According to r2SCAN+rVV10, half-Heusler CdLiAs has a bulk modulus of 55 GPa.
According to r2SCAN+rVV10, monoclinic Zr3KAsS4 in P2/m has a volume of 24.5 Å³ per atom.
At the GGA-PBEsol level, hexagonal ordered Zr0.5Ti0.5N in P-6m2 shows a density of states within about 0.2 eV of the Fermi level of 0.272 states/eV per atom, a mean Fermi velocity of 4.300 10⁵ m/s, a Drude plasma energy (mean over directions) of 4.447 eV, a Drude plasma energy (in the basal plane) of 3.486 eV, a Drude plasma energy (along c) of 5.918 eV and a resistivity times mean free path, ρλ (mean over directions) of 14.11 10⁻¹⁶ Ω m².
At the PBE0@PBE level, Na3As-type sodium antimonide shows a calculated smallest direct gap of 1.600 eV. In experiments on Na3Sb (P63/mmc), the band gap is 1.1 eV (hexagonal, Na3As type, n-type).
According to MACE-MPA-0 (machine-learned potential), cubic ordered Cs0.5K0.5CdCl3 in Fm-3m has a formation energy of -1.56 eV per atom.
At the r2SCAN+rVV10 level, cubic BeCd3Te4 in P-43m shows a volume of 31.2 Å³ per atom.
At the HSE06 hybrid DFT level, tetragonal Tl2Cs3Cl5 in I4/m shows a calculated band gap of 5.07 eV.
At the PBE0@PBE level, the (11-20) surface of LaLuO3 in P3m1 (7.5 Å film) shows a surface electron affinity of 0.81 eV.
At the GGA-PBEsol level, tetragonal MoTiN in I41md (at the lattice parameters of TiMoC) shows a resistivity times mean free path, ρλ (along c) of 15.02 10⁻¹⁶ Ω m².
At the r2SCAN meta-GGA level, Mg2NF in I41/amd shows a formation energy of -2.02 eV per atom.
At the r2SCAN meta-GGA level, monoclinic CrFeBaF7 in C2 shows a magnetic moment of 0.00 μB per atom.
At the HSE06@PBE level, orthorhombic InI (indium(I) iodide) in Cmcm shows a calculated band gap of 1.30 eV.